{"compound": "hexagonal InGaBiI", "space_group": "P6₃mc", "method": "PET-OMAD-S (machine-learned potential)", "unit cell volume (8 atoms) [Å³]": 282.1}
{"compound": "tetragonal HgAl₂S₄", "space_group": "I4̄", "method": "PBEsol", "unit cell volume [Å³]": 309.8, "number of formula units Z": 2}
{"compound": "rhombohedral Cs₂MgPd₃F₁₂", "space_group": "R3̄m", "method": "r2SCAN", "conventional cell volume (hexagonal axes) [Å³]": 906.7, "number of formula units Z": 3, "volume per atom [Å³]": 16.79}
{"compound": "hexagonal ThOs₂", "space_group": "P6₃/mmc", "method": "r2SCAN", "unit cell volume [Å³]": 455.3, "number of atoms in the cell": 24}